DFT results

| Formula | Symmetry | System | Method | Remark | Result | expt. |
|---|---|---|---|---|---|---|
| Ca3Ge5 | P-62m | - | r2SCAN meta-GGA | - | reflectivity at 450 nm 48 %; reflectivity at 550 nm 48 %; reflectivity at 633 nm 44 %; reflectivity at 650 nm 44 % | - |
| Nb2PtGa | P4/mmm | - | r2SCAN meta-GGA | - | calculated E_gap with SO coupling 0.00 eV | - |
| AgSbS2 | C2/c | temperature: 300 | Boltzmann equation in PET-OMat, on a structure that the potential relaxed and DFT didn't | - | mean LTC at 300 K (phonon Boltzmann equation, machine-learned force field) 0.50 W/(m K); maximum directional lattice thermal conductivity κ_lat at T = 300 K (BTE with MLIP force constants) 0.67 W/(m K); lattice contribution to the thermal conductivity at 300 K, minimized over direction (Boltzmann equation, ML interatomic potential) 0.37 W/(m K); highest-to-lowest directional ratio of lattice thermal conductivity κl at 300 K obtained by solving the BTE with a machine learning potential (MLP) 1.81; κL,avg (300 K, isotopically pure, BTE, MLIP) 0.50 W/(m K); average fractional linewidth Γ/ω at T = 300 K from the phonon BTE with an ML potential 6.20 % | AgSbS2 (phase not stated): thermal conductivity 0.5 W/(m K) (298 K) |
| Ge3Pb2C3 | Fmm2 | - | MACE-MPA-0 (machine-learned potential) | - | cell volume per atom 17.3 Å³ per atom | - |
| VTiSi | Pnma | - | r2SCAN meta-GGA | - | minimum vanadium–silicon bond distance d_min 2.44 Å; minimum titanium–silicon bond distance d_min 2.59 Å | - |
| Ti2Se | P6_3/mmc | constrained to the Ti2S lattice | HISS | - | minimum optical phonon frequency ω_min at the Γ point (imaginary modes negative) 120.1 1/cm | - |
| Ba3Sc2WO9 | P-3m1 | - | r2SCAN meta-GGA | - | average Ba vibrational frequency ωav 104 1/cm; average Sc vibrational frequency ωav 293 1/cm; average W vibrational frequency ωav 195 1/cm; average O vibrational frequency ωav 389 1/cm | - |
| Ni2PtCo2Cu3 | Fmmm | - | HSE06 hybrid DFT | doubtful: it relaxed to a cell whose proportions differ from the given one's by over 8% | net magnetic moment μ 0.76 μB per atom | - |
| tetragonal LaOF | - | - | r2SCAN meta-GGA | - | 1D u_rms(La) at 298 K 0.068 Å; 1D u_rms(O) at 298 K 0.082 Å; 1D u_rms(F) at 298 K 0.103 Å | - |
| TiPbGeO5 | C2/c | - | HSE06 hybrid DFT | - | cell volume per atom 13.0 Å³ per atom | - |
| Ba2BeUS5 | Cmc21 | - | r2SCAN+rVV10 | - | net magnetic moment μ 0.00 μB per atom | - |
| zincblende BP | - | ε = -2.4% along [001], all other strain components zero | HSE06 hybrid DFT | - | average nearest-neighbor distance ⟨dNN⟩ 1.943 Å; min. P–1NN distance 1.943 Å; distance from phosphorus to the furthest atom in its first coordination sphere 1.943 Å | - |
| IrLaBa3O6 | R-3c | (11-20) facet, terminated by 2 Ba over 2 O, from the bulk band edges | r2SCAN meta-GGA | - | E_vac − E_CBM 0.20 eV | - |
| ScAgCa2Te4 | P2/m | electrons | r2SCAN+SOC | The undoped crystal's own electrons and holes change the coefficient by 10 μV/K or more up to 10¹⁹ per cm³ at 600 K and up to 10²⁰ at 900 K, and the second set's often at heavier doping and lower temperature too. Those values hang on the gap, and on giving electrons and holes the same relaxation time. r2SCAN usually makes a gap too narrow. HSE06 gives these bands a gap of 0.77 eV | (S²σ/τ)_max at T = 300 K 8.4 ×10¹⁰ W/(m K² s); (S²σ/τ)_max at T = 600 K 16 ×10¹⁰ W/(m K² s); (S²σ/τ)_max at T = 900 K 23 ×10¹⁰ W/(m K² s) | - |
| chalcopyrite TlAgSe2 | - | -2.25% (100) biaxial strain | r2SCAN meta-GGA | - | minimum optical phonon frequency ω_min at the Γ point (imaginary modes negative) 19.81 1/cm | - |
| NbScSr2O6 | C2/m | +1.2% shear, axes [001] and [010] | DFT (PBEsol) | - | strain energy Es 0.199 meV/atom; τ_shear 0.419 GPa | - |